Formula  Symmetry  Functional  Result
niobium(V) fluoride (NbF$_{5}$)  C2/m  MS2  unit-cell volume (48 atoms) 760.3 Å³
Ba$_{6}$ZrTe$_{3}$Se$_{5}$  Fmm2  SG4  cell volume (60 atoms) 2274 Å³; volume per atom 37.90 Å³
barium hexafluoronickelate(IV) (BaNiF$_{6}$)  R$\bar{3}$m  r2SCAN+U  volume of the unit cell (hexagonal axes, 24 atoms) 328.3 Å³
Hf$_{2}$Ti$_{3}$NbN$_{6}$  Cm  r²SCAN  conventional cell volume (Z = 2) 251.5 Å³
CaPb$_{4}$S$_{5}$  Immm  r²SCAN  unit cell volume 520.7 Å³; number of formula units Z 2
RaLa$_{2}$O$_{4}$  Pnma  r²SCAN  unit cell volume 518.8 Å³; number of atoms in the cell 28
monoclinic KRbIn₂As₂O  Cm, monoclinic  PET-MAD-S 1.6 (machine-learned potential)  unit cell volume (14 atoms) 374.7 Å³
2H-ScCuO2  P63/mmc  PBEsol  unit cell volume 100.2 Å³; number of formula units Z 2; volume per atom 12.53 Å³
BaBiAuO2  Cmcm  r²SCAN  unit cell volume (Z = 4) 455.4 Å³; volume per atom 22.77 Å³
SrOsPtB2  Fdd2  PBE  cell volume V (Z = 8) 633.2 Å³; volume per atom 15.83 Å³
rhodium(III) oxide hydroxide (RhO$_{2}$H)  Pnnm  PBE+D3  volume of the conventional unit cell (Z = 4) 131.8 Å³
RhCuAl2  P4/mmm  PBEsol  volume of the conventional unit cell (Z = 1) 52.19 Å³